{"compound": "AgAuTe4", "space_group": "P2/c, no. 13", "system": "mobile holes (h⁺)", "method": "r2SCAN+SOC", "remark": "The undoped crystal's own electrons and holes change the coefficient by 10 μV/K or more up to 10²⁰ per cm³ at 300 K, up to 10²⁰ at 600 K and up to 10²⁰ at 900 K, and the second set's often at heavier doping and lower temperature too. Those values, of which some even have their sign reversed, hang on the overlap, and on giving electrons and holes the same relaxation time. r2SCAN can close a real gap. HSE06 gives these bands a gap of 0.05 eV", "highest power factor over relaxation time (with a coefficient of at least 100 microvolt per K, 600 K) [×10¹⁰ W/(m K² s)]": 30}
{"compound": "BaS2", "space_group": "C2/c", "system": "electrons", "method": "HSE06+SOC", "highest power factor over relaxation time (300 K) [×10¹⁰ W/(m K² s)]": 71, "highest power factor over relaxation time (600 K) [×10¹⁰ W/(m K² s)]": 120, "highest power factor over relaxation time (900 K) [×10¹⁰ W/(m K² s)]": 150}
{"compound": "Ba3CaGe2O8", "space_group": "P-3m1, no. 164", "system": "conduction-band electrons", "method": "HSE06+SOC", "highest power factor over relaxation time (300 K) [×10¹⁰ W/(m K² s)]": 2.6, "highest power factor over relaxation time (600 K) [×10¹⁰ W/(m K² s)]": 7.2, "highest power factor over relaxation time (900 K) [×10¹⁰ W/(m K² s)]": 13}
{"compound": "In3SbS6", "space_group": "P2_1/m, no. 11", "system": "mobile holes (h⁺)", "method": "r2SCAN+SOC", "highest power factor over relaxation time (300 K) [×10¹⁰ W/(m K² s)]": 7.7, "highest power factor over relaxation time (600 K) [×10¹⁰ W/(m K² s)]": 15, "highest power factor over relaxation time (900 K) [×10¹⁰ W/(m K² s)]": 20}
{"compound": "Sr4PtO6", "space_group": "R-3c, no. 167", "system": "conduction-band electrons", "method": "r2SCAN+SOC", "highest power factor over relaxation time (300 K) [×10¹⁰ W/(m K² s)]": 21, "highest power factor over relaxation time (600 K) [×10¹⁰ W/(m K² s)]": 27, "highest power factor over relaxation time (900 K) [×10¹⁰ W/(m K² s)]": 27}
{"compound": "ZnBeS2", "space_group": "Cm, no. 8", "system": "mobile holes (h⁺)", "method": "r2SCAN+SOC", "highest power factor over relaxation time (with a coefficient of at least 100 microvolt per K, 300 K) [×10¹⁰ W/(m K² s)]": 6.2}
{"compound": "1T-HfTe2", "space_group": "P-3m1", "system": "electrons", "method": "HSE06+SOC", "highest power factor over relaxation time (300 K) [×10¹⁰ W/(m K² s)]": 12, "highest power factor over relaxation time (600 K) [×10¹⁰ W/(m K² s)]": 33, "highest power factor over relaxation time (900 K) [×10¹⁰ W/(m K² s)]": 51}
{"compound": "aluminum monotelluride", "space_group": "P6_3/mmc, no. 194", "system": "conduction-band electrons", "method": "HSE06+SOC", "highest power factor over relaxation time (300 K) [×10¹⁰ W/(m K² s)]": 20, "highest power factor over relaxation time (600 K) [×10¹⁰ W/(m K² s)]": 48, "highest power factor over relaxation time (900 K) [×10¹⁰ W/(m K² s)]": 77}